Calculated properties

Within r²SCAN, In2GaBP4 (Pmm2) is found to have a unit cell volume of 162.7 Å³, a number of atoms in the cell of 8 and a volume per atom of 20.33 Å³.
Ag2BeSiTe4 (I-4) was studied in r²SCAN+rVV10, where its unit cell volume equals 441.8 Å³, its number of atoms in the cell equals 16 and its volume per atom equals 27.61 Å³.
Fe3NiSi (P213) was studied in r²SCAN, where its unit cell volume equals 231.2 Å³, its number of formula units Z equals 4 and its volume per atom equals 11.56 Å³.
Within PBE0, Ba4Mg3(CO3)6(C2O4) (P-1) is found to have a unit cell volume of 467.7 Å³ and a number of atoms in the cell of 37.
Within r²SCANh, SrCa2N2 (P-3m1) is found to have a unit cell volume of 92.05 Å³ and a number of atoms in the cell of 5.
Within PBE, wurtzite MgTe is found to have a unit cell volume of 138.0 Å³ and a number of atoms in the cell of 4.
Within HSE06+D3, TbTeI (Pmmn) is found to have a unit cell volume of 216.3 Å³ and a number of atoms in the cell of 6.
ZnCd3STe3 (R3m) was studied in HSE06, where its unit cell volume (hexagonal axes) equals 747.3 Å³ and its number of atoms in the cell equals 24.
Within OFR2, Sc4Nb3Se (Cmmm) is found to have a unit cell volume of 331.5 Å³ and a number of formula units Z of 2.
WHfSe4 (Cm) was studied in rev-vdW-DF2, where its unit cell volume equals 266.8 Å³, its number of formula units Z equals 2 and its volume per atom equals 22.23 Å³.
InGa2Al3As4Bi2 (Cm) was studied in r²SCAN0, where its unit cell volume equals 625.8 Å³ and its number of formula units Z equals 2.
rhombohedral BiFeO3 (R3c) was studied in TM, where its unit cell volume (hexagonal axes) equals 367.3 Å³ and its number of formula units Z equals 6.
Ba2Ni2Si (R-3m) was studied in r²SCAN+rVV10, where its unit cell volume (hexagonal axes, 15 atoms) equals 393.8 Å³ and its volume per atom equals 26.25 Å³.
chalcopyrite CuAlSe2 (I-42d) was studied in PBE+D3(BJ), where its unit cell volume equals 351.0 Å³ and its number of atoms in the cell equals 16.
Within PBEsol, K2Ni12As7 (P-6) is found to have a unit cell volume (21 atoms) of 289.0 Å³.
Within MACE-MPA-0 (machine-learned potential), NaLiCoSnO4 (P2/m) is found to have a unit cell volume of 90.04 Å³, a number of atoms in the cell of 8 and a volume per atom of 11.26 Å³.
Within r²SCAN, Sr2Sb2O2S3 (C2/m) is found to have a unit cell volume (Z = 2) of 396.2 Å³.
Within LDA, CaIrGe3 (I4mm) is found to have a unit cell volume of 189.6 Å³ and a number of formula units Z of 2.
Al4SbP3 (P-43m) was studied in AM05, where its unit cell volume equals 180.1 Å³ and its number of atoms in the cell equals 8.
La3SbN (P4/mbm) was studied in r²SCAN+rVV10, where its unit cell volume (10 atoms) equals 258.9 Å³.
Within r²SCAN+rVV10, MnAlB (C2/m) is found to have a unit cell volume (12 atoms) of 122.8 Å³.
Cu4SiGeS6 (P1) was studied in PBEsol, where its unit cell volume equals 210.3 Å³ and its number of atoms in the cell equals 12.
Within r²SCAN, GaAl4 (R-3m) is found to have a unit cell volume (hexagonal axes) of 486.9 Å³, a number of formula units Z of 6 and a volume per atom of 16.23 Å³.
Within HSE06+D3, GdAlO3 perovskite (Pnma) is found to have a unit cell volume of 201.0 Å³ and a number of formula units Z of 4.